HgTcF6 [C2/m] by r2SCAN+rVV10 → volume 13.6 Å³/atom